crystal & symmetry & functional & result \\
\hline
SrCd$_2$O$_3$ & Cmmm & GGA-PBEsol & conventional cell volume (12 atoms) 192.7 Å³ \\
Au$_2$ZnSiS$_4$ & I$\bar{4}$2m & PET-OMAD-S (machine-learned potential) & conventional cell volume (Z = 2) 320.6 Å³ \\
SrMgSn$_2$Se$_4$ & P2/m & r²SCAN+rVV10 & conventional cell volume (Z = 1) 212.8 Å³ \\
Nb4O5 & P42/nmc & r²SCAN+rVV10 & conventional cell volume (Z = 2) 212.0 Å³ \\
rubidium hexafluorozirconate & P$\bar{3}$m1 & r²SCAN0 & conventional cell volume 153.4 Å³; number of atoms in the cell 9 \\
LuOH & R$\bar{3}$m & r²SCAN & conventional cell volume (hexagonal axes, 18 atoms) 211.6 Å³; volume per atom 11.75 Å³ \\
AgS$_4$ & C2/m & r²SCAN+rVV10 & conventional cell volume (Z = 2) 235.1 Å³ \\
AuPbSn & F$\bar{4}$3m & GGA-PBEsol & conventional cell volume 314.2 Å³; number of formula units Z 4 \\
WTiSi$_2$ & P$\bar{6}$m2 & GGA-PBE & conventional cell volume (4 atoms) 60.07 Å³ \\
rock-salt RbI & Fm-3m & GGA-PBE & conventional cell volume (8 atoms) 419.8 Å³ \\
A-site-ordered perovskite HoCu3Fe4O12 & Im-3 & r²SCAN & conventional cell volume (Z = 2) 384.8 Å³ \\
Ca$_2$Mn$_3$O$_8$ & C2/m & r²SCAN & conventional cell volume (26 atoms) 297.7 Å³; volume per atom 11.45 Å³ \\